First-principles data

crystal  space group  functional  remark  formation energy referenced to the I4/mmm phases of Ti₂V₂Mn and Ti₂Ta₂Mn [meV atom⁻¹]
Ti4TaV3Mn2  Amm2  HSE06 hybrid DFT  doubtful: the cell and its end members may not have kept one structure  56.36